Simulation summary

| formula | space group | system | theory | remark | result |
|---|---|---|---|---|---|
| beta-tin | No. 141 | isolated Al solute atom | r2SCAN meta-GGA | it replaces Sn | solution energy referenced to the solute's elemental chemical potential 0.38 eV; solute misfit volume -9.7 Å³ per solute atom; maximum binding energy between the solute and a neighbouring vacancy -0.07 eV |
| tetragonal Mo5Ge3 | No. 140 | isolated P solute atom | r2SCAN meta-GGA | it replaces Ge; with a chemical potential of -0.14 eV for the replaced atom | solution energy referenced to the solute's elemental chemical potential -0.67 eV |
| hexagonal Ti3SiN2 | No. 194 | isolated Al solute atom | r2SCAN meta-GGA | it replaces Si; with a chemical potential of -0.39 eV for the replaced atom | solution energy referenced to the solute's elemental chemical potential -0.47 eV |
| L21 Cu2MnAl | - | isolated Ge solute atom | r2SCAN meta-GGA | it replaces Al; with a chemical potential of -0.54 eV for the replaced atom | solution energy referenced to the solute's elemental chemical potential 0.32 eV |
| rhombohedral YNi12B6 | No. 166 | isolated Co solute atom | r2SCAN meta-GGA | it replaces Ni; with a chemical potential of -0.29 eV for the replaced atom | solution energy referenced to the solute's elemental chemical potential -0.06 eV |